Simulation summary

1. Ca5 Cr3 O13 (P1): r²SCAN+U effective electron mass at 14° to the a* axis 22 mₑ, effective mass of electrons (14° from the normal to the a–c plane) 39 mₑ
2. F5 Fe6 O7 (Pm): HSE06 computed electronic band gap 1.78 eV
3. Co1 Cu2 F6 (C2/m): r²SCAN+U density of states effective mass for electrons 15 mₑ, N$_{C}$ (300 K) 1.5e+21 per cm³, splitting between the lowest CB and the next like-spin CB 0.00 eV, effective hole mass 18 mₑ, m*$_{DOS}$,h 21 mₑ, valence-band effective DOS at 300 K 2.4e+21 per cm³
4. As1 Ga6 N1 P4 (P3m1): HSE06 (remark: doubtful: the run may have ended in a false, metastable or unconverged electronic or spin state) computed electronic band gap 0.30 eV
5. Ge2 O9 Sr3 Ti1 (P$\bar{3}$m1), at 600 K: r2SCAN phonon thermal conductivity along the a axis 4.6 W/m·K, b-axis lattice thermal conductivity 4.6 W/m·K, κ$_{lat}$ (c axis) 4.3 W/m·K
6. Au3 Hf3 Rh2 (P$\bar{6}$2m): r2SCAN compression modulus 166 GPa
7. ordered InAs$_{0.5}$P$_{0.5}$ (P$\bar{4}$m2): r²SCAN+rVV10 shifted to the HSE06 gap computed onset–gap separation (E$_{onset}$ − E$_{gap}$) 0.06 eV, direct absorption edge (α = 10 μm⁻¹) 2.35 eV, coefficient of direct absorption for 589 nm light 7.4 per μm, limiting efficiency of a 0.5-micrometre-thick solar cell based on the direct absorption spectrum 27.1 %
8. As2 Ba1 Cr2 (103) (I4/mmm), terminated by Cr over As: r2SCAN average surface stress (f$_{xx}$ + f$_{yy}$)/2 (positive in tension) 0.5 N/m
9. As1 Ba2 O6 Sc1 (Fm$\bar{3}$m), at 600 K: r2SCAN median mean free path of heat carriers 31 nm, median speed of heat-carrying phonons 3.5 km s⁻¹, median τ$_{ph}$ (heat carriers) 8.2 ps
10. Bi1 Rh2 Sb1 (P$\bar{6}$m2): r2SCAN EFG V$_{zz}$ (Sb) 8.19 ×10²¹ V/m², η of the EFG at Sb 0.00, size of the Sb NMR quadrupolar coupling C$_{Q}$ 108 MHz, highest ν$_{NQR}$(Sb) 32.3 MHz
11. Ge1 Hg1 Se4 Sr1 (Ama2), at 300 K: r²SCAN+rVV10 phonon thermal conductivity along the a axis 0.51 W/m·K, b-axis lattice thermal conductivity 0.52 W/m·K, κ$_{lat}$ (c axis) 0.62 W/m·K
12. C$_{28}$H$_{24}$Co$_{2}$N$_{6}$O$_{12}$ (P$\bar{1}$): r²SCAN+rVV10 in-plane effective electron mass m*$_{e}$,∥ 2.5 mₑ, density of states effective mass for electrons 4.7 mₑ, N$_{C}$ (300 K) 2.5e+20 per cm³, splitting between the lowest CB and the next like-spin CB 0.14 eV, effective hole mass 31 mₑ, in-plane hole mass 21 mₑ
13. Ca1 Mg5 P4 (P$\bar{3}$m1): r2SCAN lattice parameter a 4.187 Å, lattice parameter c 13.49 Å
14. SrAl2Ge2 (P-3m1), (10-10) surface, ending in AlGe over AlGe and, on the other side, ending in Sr over AlGe: r2SCAN averaged surface energy E$_{surf}$ 1.06 J/m2, mean direction-averaged surface stress (tensile positive) 0.6 N/m
15. Cu3 La1 O12 Rh4 (Im$\bar{3}$): r2SCAN energy above the convex hull 0.0 meV per atom, atomization energy per atom 4.84 eV per atom, crystallographic density D$_{x}$ 7.50 g/cm^3
16. Pbcn AlTaO4(010) on P42/mnm SnO2(100), fit 2: r²SCAN+rVV10 interface separation energy 1.21 J/m2, shortest distance across the interface 1.82 Å, interface dipole (ID) -0.930 eV
17. vacancy-ordered double perovskite rubidium hexachlorozirconate: r²SCAN+rVV10 formation enthalpy -2.35 eV per atom
18. Mo1 Ni1 Ru1 (P2$_{1}$/m): r2SCAN V/N 13.2 Å^3/atom
19. Bi1 I8 Mn2 (C2/m): r²SCAN+U+rVV10 largest sphere-integrated spin magnetic moment 4.46 Bohr magnetons
20. Sn1 Ti1 V2 (Ama2): r2SCAN V/N 16.6 Å^3/atom
21. NiAlTaO6 (P6322): r²SCAN+U formation enthalpy -2.30 eV per atom
22. As1 Rh1 S1 (001) (Pca2$_{1}$), terminated by S over Rh, from the bulk band edges: r2SCAN surface IP 5.68 eV
23. Ca1 F4 La2 S2 (I4/mmm): r²SCAN shifted to the HSE06 gap long-wavelength limit of the optical refractive index n$_{∞}$ 2.09, ion-clamped dielectric constant 4.38, index of refraction at 589 nm 2.17, birefringence in the long-wavelength limit 0.129, birefringence Δn at 589 nm 0.161, direct absorption edge (α = 1 μm⁻¹) 3.38 eV
24. CaSn2O3 (Pnma): r²SCAN+rVV10 Ca a-axis RMS displacement at 298 K 0.090 Å, rms displacement of Ca along the b axis at 298 K 0.112 Å, Ca c-axis RMS displacement at 298 K 0.097 Å, Sn a-axis RMS displacement at 298 K 0.090 Å, rms displacement of Sn along the b axis at 298 K 0.116 Å, Sn c-axis RMS displacement at 298 K 0.108 Å